(0 1 1) TiW3 surface (space group Immm)
functional: r²SCAN
surface energy per unit area: 3.33 J/m²

rock-salt BaTe (space group Fm-3m)
functional: PBEsol on HSE06 bands+SOC
isotropically averaged electron mobility μ_e at 300 K: 55.66 cm²/(V s)
Tr(μ_h)/3 at T = 300 K: 39.07 cm²/(V s)

Na2CaCrO4 (space group Pmn21)
functional: r2SCAN+U
remark: the magnetic order is undecided
magnetic moment: 0.25 μ_B/atom

YAg2 (space group I4/mmm), in the unit cell of ScAg2
functional: PBEsol
N(E) within ~0.2 eV of E_F: 0.376 states/eV per atom
mean Fermi velocity ⟨v_F⟩: 6.089 10⁵ m/s